{"compound": "BaPbS₂", "space_group": "R-3m, No. 166", "method": "SevenNet-0 (machine-learned potential)", "volume of the unit cell (hexagonal axes) [Å³]": 364.1, "number of atoms in the cell": 12, "volume per atom [Å³]": 30.34}
{"compound": "TiFe", "space_group": "Pm-3m, No. 221", "method": "PBEsol", "volume of the unit cell [Å³]": 24.84, "number of formula units Z": 1, "volume per atom [Å³]": 12.42}
{"compound": "Cu2Sb-type manganese aluminum germanide", "space_group": "P4/nmm, No. 129", "method": "r2SCAN", "volume of the unit cell (6 atoms) [Å³]": 88.94, "volume per atom [Å³]": 14.82}
{"compound": "Zn₂AlBiO₆", "space_group": "R3, No. 146", "method": "MS-PBEl", "volume of the unit cell (hexagonal axes) [Å³]": 336.0, "number of atoms in the cell": 30}
{"compound": "GaAlAsBi", "space_group": "R3m", "method": "PBE", "volume of the unit cell (hexagonal axes, 12 atoms) [Å³]": 341.5, "volume per atom [Å³]": 28.46}
{"compound": "Cs2CeCl6", "space_group": "Fm-3m", "method": "PBE", "volume of the unit cell [Å³]": 1326, "number of formula units Z": 4}
{"compound": "Y₃IrPtIn₃", "space_group": "P-6, No. 174", "method": "r2SCAN", "volume of the unit cell [Å³]": 185.0, "number of formula units Z": 1}
{"compound": "Co₃Si₂Ge", "space_group": "P-3m1, No. 164", "method": "WC", "volume of the unit cell [Å³]": 66.63, "number of formula units Z": 1}
{"compound": "LiFeS₂", "space_group": "C2/m, No. 12", "method": "PET-OMat-S (machine-learned potential)", "remark": "not the ground state", "volume of the unit cell (8 atoms) [Å³]": 114.4, "volume per atom [Å³]": 14.30}
{"compound": "Au₄Ge", "space_group": "P4/nbm, No. 125", "method": "r2SCAN+SOC", "volume of the unit cell [Å³]": 184.9, "number of atoms in the cell": 10}
{"compound": "iridarsenite (iridium diarsenide)", "method": "r2SCANh", "volume of the unit cell (12 atoms) [Å³]": 209.3}
{"compound": "lead titanate (PbTiO₃)", "space_group": "Cmcm, No. 63", "method": "HSE06", "volume of the unit cell [Å³]": 308.8, "number of atoms in the cell": 20, "volume per atom [Å³]": 15.44}
{"compound": "HfTiBe₂Si₂", "space_group": "P-3m1, No. 164", "method": "r2SCAN", "volume of the unit cell [Å³]": 79.86, "number of formula units Z": 1}
{"compound": "Pt₂CuGa", "space_group": "Fmmm, No. 69", "method": "PET-OMat-S (machine-learned potential)", "volume of the unit cell [Å³]": 229.1, "number of atoms in the cell": 16}
{"compound": "BeAl6O10", "space_group": "P21/c", "method": "r2SCAN+D3", "volume of the unit cell [Å³]": 1167, "number of atoms in the cell": 136}
{"compound": "KMnAs", "space_group": "P4/nmm, No. 129", "method": "r2SCAN+rVV10", "volume of the unit cell [Å³]": 145.3, "number of atoms in the cell": 6}